Simulation summary

Experiment gives RuO2 (P42/mnm) a density of 7 g/cm³ and a cohesive energy of 5.02 eV per atom (heats of formation). ruthenium dioxide (RuO2) (P4_2/mnm) was studied in r²SCAN, where its density equals 7.03 g/cm³, its energy above competing phases equals -208 meV/atom, its cohesive energy equals 5.19 eV/atom and its states at Fermi level equals 0.38 per eV per atom.